Calculated properties

r2SCAN run on triclinic V7S8 (P-1) finished: average phonon frequency of the V atoms = 205 cm⁻¹, average phonon frequency of the S atoms = 279 cm⁻¹
r2SCAN shifted to the HSE06 gap run on monoclinic Cs2Ru(NO)Cl5·2H2O (P21/c) finished: principal refractive index at 589 nm (axis inclined 15° to c) = 1.76, refractive index at 589 nm for light polarized along b = 1.81, real part of the refractive index at 589 nm with the electric field 29° off the a axis = 1.87
r2SCAN run on tetragonal Rh6MoMg (P4/mmm) finished: distance between the nearest molybdenum and rhodium atoms = 2.67 angstrom, Rh–Rh nearest-neighbor distance = 2.67 angstrom, distance between the nearest magnesium and rhodium atoms = 2.72 angstrom
r2SCAN run on Sc12InAl3 (P4/mmm) finished: avg. Bader charge (In) = -2.40 e, avg. Bader charge (Al) = -2.38 e
HSE06 with spin–orbit coupling run on monoclinic As2P (C2/m), free holes finished: Seebeck coefficient S at T = 900 K and doping concentration 1e+18 cm⁻³ = 668 μV K⁻¹, Seebeck coefficient S at T = 900 K and doping concentration 1e+19 cm⁻³ = 470 μV K⁻¹, Seebeck coefficient S at T = 900 K and doping concentration 1e+20 cm⁻³ = 277 μV K⁻¹, Seebeck coefficient S at T = 900 K and doping concentration 1e+21 cm⁻³ = 114 μV K⁻¹
HSE06 run on matlockite-type SrClF (P4/nmm), S on F's site finished: ε(-1/0) − E_v = 3.22 eV, E_c − ε(-1/0) = 4.15 eV
r2SCAN run on Zn4Al3GaAs4O4 (P1) finished: electron band mass = 0.15 m₀
HSE06 run on CaF2 (Fm-3m), vacancy of Ca next to interstitial H (remark: v_Ca–H_i(-3) may not be converged) finished: ε(-3/-1) − E_v = 7.51 eV, E_c − ε(-3/-1) = 1.94 eV
r2SCAN run on monoclinic RuLiNa2F6 (P21/c) finished: calculated minimum direct band gap = 0.90 eV
r2SCAN+rVV10 shifted to the HSE06 gap run on AgNO2 (C2) finished: long-wavelength refractive index = 1.99, electronic part of the relative permittivity (ε_el) = 3.96, real part of the complex refractive index at 589 nm = 2.07, Δn (long-wavelength limit) = 0.470, Δn(589 nm) = 0.548, Abbe value = 15
r2SCAN+rVV10 run on P21/c Pd7Se2(001) on P63/mmc MoSe2(0001) finished: shortest distance across the interface = 2.48 angstrom, dipole-induced potential shift at the interface = 0.04 eV
MACE-MPA-0 (machine-learned potential) run on hexagonal CoRuTa (P63/mmc) finished: mean atomic volume = 14.1 Å3/atom
r2SCAN run on tetragonal holmium pyrogermanate finished: static relative permittivity = 10.7
r2SCAN+rVV10 shifted to the HSE06 gap run on triclinic C15H14N2O (P-1) finished: principal refractive index at 589 nm (axis inclined 27° to c) = 1.66, principal refractive index at 589 nm (27° from b) = 1.85, real part of the refractive index at 589 nm with the electric field 28° off the a axis = 1.92
r2SCAN run on Pd3B contact to aluminum nitride (000-1) finished: energy per unit interface area = 1.81 J/m2
r2SCAN+rVV10 run on C16H32CoN2O16P4 (P-1) finished: magnetization = 0.052 T